* Zr<sub>4</sub>FeAg (space group P4/mcc): GGA-PBEsol min. optical phonon freq. at Γ (imag. as negative) 71.48 cm⁻¹
* Cs3OI (space group Pm-3m): PET-MAD-S 1.6 (machine-learned potential) min. optical phonon freq. at Γ (imag. as negative) -62.35 cm⁻¹
* SiGe (space group P3m1), at 3 GPa: Tersoff (force field) min. optical phonon freq. at Γ (imag. as negative) 71.84 cm⁻¹
* InGa2P3 (space group I-4m2), +2.4% biaxial strain in the (001) plane: GGA-PBEsol min. optical phonon freq. at Γ (imag. as negative) 74.41 cm⁻¹, directionally averaged lattice thermal conductivity κ<sub>L</sub> at 300 K 41.89 W/(m·K), κ<sub>lat</sub> ⊥ c at 300 K 48.10 W/(m·K), mean phonon thermal conductivity κ<sub>ph</sub> at 300 K, excluding phonon-isotope scattering 43.52 W/(m·K)
* Cu<sub>2</sub>HgIn<sub>2</sub>Se<sub>3</sub>S<sub>2</sub> (space group Cm): r²SCAN min. optical phonon freq. at Γ (imag. as negative) 24.25 cm⁻¹
* Ag3Sb (space group Pmmn): r²SCAN min. optical phonon freq. at Γ (imag. as negative) 47.06 cm⁻¹
* BaSrW<sub>2</sub>O<sub>8</sub> (space group I-4): r²SCAN min. optical phonon freq. at Γ (imag. as negative) 67.17 cm⁻¹, mean electronic dielectric constant ε<sub>∞</sub> 3.304, zero-frequency electronic refractive index (directional average) 1.818, birefringence Δn (n<sub>e</sub> − n<sub>o</sub>) 0.003
* CsNa<sub>2</sub>I<sub>3</sub> (space group P-3m1): DFT-LDA min. optical phonon freq. at Γ (imag. as negative) 46.46 cm⁻¹
* LaCoP (space group I4<sub>1</sub>md): r²SCAN min. optical phonon freq. at Γ (imag. as negative) 80.94 cm⁻¹
* GaBAs2 (space group R3m): HSE min. optical phonon freq. at Γ (imag. as negative) 92.22 cm⁻¹
* Ti3Ir2CoAl3 (space group P-62m): HSE min. optical phonon freq. at Γ (imag. as negative) 101.8 cm⁻¹
* NaSe (space group P-1): r²SCAN min. optical phonon freq. at Γ (imag. as negative) 83.17 cm⁻¹